DFT results

Q: What does optB86b-vdW give for TiTe (space group Pnma)?
A: The unit cell volume is 169.5 Å³, the number of formula units Z is 4 and the volume per atom is 21.19 Å³.

Q: What does DFT (LDA) give for MgHg4STe4 (space group I-4m2)?
A: The unit cell volume is 631.8 Å³ and the number of formula units Z is 2.

Q: What does r2SCAN+D4 give for bct-boron nitride?
A: The unit cell volume is 49.04 Å³ and the number of formula units Z is 4.

Q: What does MACE-MPA-0 (machine-learned potential) give for CdMg2Zn2STe4 (space group #8)?
A: The unit cell volume is 615.6 Å³ and the number of formula units Z is 2.